thallium manganese fluoride (TlMnF<sub>4</sub>) in C2/c / r2SCAN + SOC / local orbital moment on Mn with [−0.10 0 1] as the spin quantisation axis -0.014 μB
dysprosium cadmium telluride (Dy<sub>2</sub>CdTe<sub>4</sub>) in Fd-3m / HSE06 hybrid DFT (remark: 4f levels left out) / theoretical minimum vertical gap between the valence and conduction bands 0.59 eV
Li2Mg2MnFe(PO4)4 in P1 / r2SCAN+U / V<sub>zz</sub>(Mn) 5.40 ×10²¹ V/m² / Mn quadrupolar asymmetry parameter η<sub>Q</sub> 0.19 / Mn quadrupolar coupling constant C<sub>Q</sub> (absolute value) 43.1 MHz / maximum manganese nuclear quadrupole resonance (NQR) frequency 12.8 MHz / V<sub>zz</sub>(Fe) 5.99 ×10²¹ V/m² / Fe quadrupolar asymmetry parameter η<sub>Q</sub> 0.17
Nb6Mo5Zn in Immm / r2SCAN meta-GGA / plasma energy 4.63 eV / v<sub>F</sub>,rms 4.78 ×10⁵ m/s / ρ<sub>0</sub> × λ 11.8 ×10⁻¹⁶ Ω m² / smallest principal plasma frequency 4.20 eV / plasma frequency along the direction where it is highest 4.99 eV / ρ × λ (best axis) 9.99 ×10⁻¹⁶ Ω m²
CuAg2Au6 in C2/m / r2SCAN meta-GGA / average interband contribution to Im(ε) in the 800–2500 nm range 19
chromium cobalt hydride (CrCoH) in Pmma / r2SCAN meta-GGA / magnetization M 0.0 Bohr magnetons per atom
Pt-Au-Pb compound PtAuPb<sub>2</sub> in P-3m1 / r2SCAN meta-GGA / mean density of states in a window of roughly ±0.2 eV centred on E<sub>F</sub> 0.439 states/eV per atom / Fermi velocity averaged over the Fermi surface 8.694 10⁵ m/s
KTlIn2Cl4 in P2/m / r2SCAN+rVV10 / ΔE<sub>f</sub> -1.3 eV atom⁻¹
ordered Mg<sub>0.25</sub>Cd<sub>0.25</sub>Zn<sub>0.5</sub>Se in Amm2 / GGA-PBEsol / hole effective mass m<sub>h</sub>* harmonically averaged over directions 0.254 m₀ / VRH shear modulus G 20.34 GPa / Young's modulus (Voigt–Reuss–Hill average) 54.50 GPa / isotropic Poisson ratio (VRH) 0.339 / longitudinal wave speed c<sub>L</sub> in a polycrystal 4.128 km s⁻¹
yttrium silver hafnium sulfide (YAgHfS<sub>4</sub>) in Imma, at 600 kelvin / r2SCAN meta-GGA / frequency below which phonons contribute 50% of κ<sub>L</sub> in 100 nm grains 37 cm^-1 / frequency below which phonons contribute 90% of κ<sub>L</sub> in 100 nm grains 164 cm^-1
bismuth zinc oxide (Bi<sub>2</sub>ZnO<sub>4</sub>) in C2/m / r2SCAN+rVV10 (remark: elastically unstable) / stiffness coefficient c<sub>46</sub> -2.8 GPa
chromium zirconium selenide (CrZr<sub>3</sub>Se<sub>8</sub>) in R-3m / r2SCAN+rVV10 / D(E<sub>F</sub>) 0.37 per eV per atom